compound	space group	functional	intraband plasma frequency [eV]
Ba3Ag2	R-3	r²SCAN, from the optical spectrum	1.73